DFT results

Task: estimate the r2SCAN result for NaCeIrH6 (F-43m).
Answer: wavelength of the dip in R(λ) 410 nm and R at the reflectance dip 4 %

Q: What does r2SCAN give for Zr₃Te₂S₄ (P3̄m1)?
A: The volumetric mass density is 4.57 g/cc, the decomposition energy (negative if stable) is 31 meV atom⁻¹, the crystal binding energy relative to isolated atoms is 5.23 eV/atom and the N(EF) is 0.24 per eV per atom.

Q: What does r2SCAN with HSE06 band edges give for Si(111) contacted by Re?
A: The Schottky barrier to the conduction band is 0.554 eV and the Schottky barrier to the valence band is 0.565 eV.
Measurements on Re on Si find a Schottky barrier for electrons of 0.75 eV (lightly doped n-type, diode saturation current).

Q: What does r2SCAN shifted to the HSE06 gap give for CaZnAs (C2/m)?
A: The refractive index n (λ → ∞) is 3.35, the electronic dielectric constant is 11.2, the optical constant n at 589 nm is 4.35, the static electronic birefringence is 0.199, the birefringence at 589 nm is 0.721 and the direct optical absorption onset E_onset at 1 μm⁻¹ is 1.42 eV.

Task: estimate the r2SCAN result for a random alloy of Ga0.875Fe0.125P (F-43m) (remark: HSE06's gap comes out narrower than the semilocal one, so one of them is wrong).
Answer: average nearest-neighbor distance d(Ga–P) 2.36 Å and average nearest-neighbor distance d(Fe–P) 2.33 Å

Q: What does r2SCAN shifted to the HSE06 gap + spin-orbit coupling give for Ba₃Pb₂(BO₃)₃Cl (C222₁)?
A: The real part of the refractive index for E ∥ a at 589 nm is 1.96, the n (E ∥ b, λ = 589 nm) is 1.96 and the c-axis refractive index at 589 nm is 1.95.

Task: estimate the r2SCAN+U result for Mn2FeO5 (Cmcm).
Answer: shear modulus 68.2 GPa, Young's modulus of elasticity 180 GPa, Poisson's ratio ν 0.32, volumetric mass density 4.63 g/cc, bulk modulus 166 GPa and universal elastic anisotropy index 0.62

Q: What does DD-RSH-CAM give for a N vacancy (VN) in pseudowollastonite-type YSiO₂N (C2/c) (8f site, fractional coordinates 0.1, 0.34, 0.12) (remark: By its imaginary polar vibration the perfect crystal would distort at 0 K, and these numbers are for the undistorted form)?
A: The transition level (1+/3+) above Ev is 2.28 eV, the transition level (1+/3+) below Ec is 4.83 eV, the transition level (1-/1+) above Ev is 5.69 eV and the transition level (1-/1+) below Ec is 1.42 eV.

Q: What does r2SCAN give for La₂NiAu₃ (Pmm2)?
A: The reflectivity for light of wavelength 450 nm is 50 %, the reflectivity for light of wavelength 550 nm is 47 %, the reflectivity for light of wavelength 633 nm is 52 % and the reflectivity for light of wavelength 650 nm is 54 %.

Task: estimate the r2SCAN result for Y2NiRuZn (Imm2).
Answer: shear modulus 35.1 GPa, Young's modulus of elasticity 94.5 GPa, Poisson's ratio ν 0.34, volumetric mass density 7.01 g/cc, bulk modulus 101 GPa and universal elastic anisotropy index 0.62

Q: What does r2SCAN+rVV10 give for FeRh(100) deposited on Rb₂P₃(111)?
A: The shortest film–substrate distance is 2.34 Å and the interface dipole (ID) is 2.47 eV.

Q: What does r2SCAN give for Ca2Rh3IrGe4 (P-4m2)?
A: The color coordinate L* is 73, the a* is 2, the colour coordinate b* is 6 and the CIE 1976 a,b chroma is 7.

Q: What does r2SCAN+U give for Li₃FeO₃ (Pnma)?
A: The largest atom-resolved magnetic moment is 3.66 Bohr magnetons, the magnetization is 0.00 T and the FM stabilisation energy against the most favourable competing order is -151 meV per magnetic atom.

Q: What does r2SCAN+rVV10 give for HfO₀.₈₃₉N₀.₇₇₄ glass (remark: a learned potential made the glass)?
A: The harmonic phonon specific heat at 500 K is 0.287 kJ/(kg K) and the harmonic phonon specific heat at 600 K is 0.296 kJ/(kg K).

Q: What does r2SCAN give for ScAlSn (Cmcm)?
A: The incompressibility is 76 GPa.

Q: What does r2SCAN give for W₃Mo₃Al₂ (Pmm2)?
A: The average volume per atom is 15 Å³ per atom.